DFT results

Within r²SCAN, LiSrGaP2 (No. 12) is found to have a Ga 4s electron count per atom (filled states) of 1.0, a normalized first moment of the occupied Ga 4s projected density of states about the VBM of -7.32 eV, a Ga 4p electron count per atom (filled states) of 2.0, a P 3p electron count per atom (filled states) of 4.4 and a normalized first moment of the occupied P 3p projected density of states about the VBM of -2.16 eV.
Within r²SCAN+rVV10, the Cs8O(N3)3(SeO4)F(1 0 1) surface (No. 1) (remark: perhaps lowered by a distortion) is found to have a surface energy per unit area of 0.25 J m⁻².
Within r²SCAN+U, GaCrAsO6 (No. 102) is found to have a N_v at 300 K of 7.9e+19 per cm³, a ΔE to next VB (same spin) of 0.00 eV and a magnitude of the VBM offset between spin channels of 0.24 eV.
YSc2Pd4Ga (No. 166) was studied in r²SCAN, where its width of the hyperbolic frequency range equals 0.00 eV and its average interband contribution to Im(ε) in the 800–2500 nm range equals 41.
Within r²SCAN, SrRhPt (No. 74) is found to have a bulk modulus K of 128 GPa.
Y3Au7Ge4 (No. 12) was studied in r²SCAN, where its density of states at the Fermi level equals 0.25 per eV per atom.
A self-trapped hole in Ti3O3N2 (Cm) was studied in r²SCAN, where its E_ST equals 0.02 eV, its E_t − E_v equals 0.82 eV and its lattice distortion energy equals 0.80 eV.
Sr2NiCu6Zn (No. 12) was studied in r²SCAN, where its imaginary part of the interband dielectric function at 0.5 eV equals 78, its imaginary part of the interband dielectric function at 0.75 eV equals 41, its imaginary part of the interband dielectric function at 1 eV equals 31, its imaginary part of the interband dielectric function at 1.25 eV equals 26, its imaginary part of the interband dielectric function at 1.5 eV equals 23 and its imaginary part of the interband dielectric function at 2 eV equals 15.
Within r²SCAN, CoRh2Ir (No. 119) is found to have a bare intraband plasma frequency ħω_p of 6.15 eV, a minimum Drude plasma frequency over polarization directions of 5.84 eV, a localized surface plasmon resonance quality factor −ε_1/ε_2 at 633 nm of 0.58, an α_s (opaque sample) of 24 %, a visible light transmittance of a 10 nm film of 8 % and a width of the hyperbolic frequency range of 0.00 eV.
Within r²SCAN, the BaAg2SiS2Te2(1 0 0) surface (No. 5) (film thickness 17.8 Å) (remark: doubtful: the cells may differ in a second way, such as a distortion that only some of them made, so their differences needn't come from the stated change) is found to have an E_vac − E_VBM of 5.29 eV.
The 119Sn Mössbauer spectrum of Tl2FeSnCl6 (No. 2) was studied in r²SCAN+rVV10, where its tin isomer shift referenced to SnO2 or CaSnO3 equals 4.31 mm/s, its nuclear quadrupole splitting of Sn equals -0.16 mm/s, its principal component of the electric field gradient at the tin site equals 1.73 ×10²¹ V/m² and its EFG asymmetry parameter η at the Sn site equals 0.74.
Within r²SCAN+rVV10, SnS monolayer on a VS2 electrode is found to have an unrelaxed work of adhesion of 0.386 J m⁻², a vertical distance between the monolayer and the surface of 3.06 Å, a work function Φ of the contact of 5.68 eV and a vacuum level with the sheet relative to that without it of -0.830 eV.
Within r²SCAN+rVV10, KNa2ScCl6 (R3) is found to have a closest Sc–Cl contact distance of 2.50 Å, a closest Na–Cl contact distance of 2.69 Å and a closest K–Cl contact distance of 2.98 Å.
Within r²SCAN+rVV10, P4S6 (No. 11) is found to have an electron effective mass of 1.00 m_e.
Within r²SCAN, SrIr2GeSi (I4mm) is found to have an elastic stiffness C11 of 267 GPa, an elastic stiffness C12 of 93.9 GPa, an elastic stiffness C13 of 56.8 GPa, an elastic stiffness C33 of 120 GPa, an elastic stiffness C44 of 81.8 GPa and an elastic stiffness C66 of 118 GPa.
LuTiO3 perovskite was studied in r²SCAN+U, where its net magnetization equals 0.20 Bohr magnetons per atom.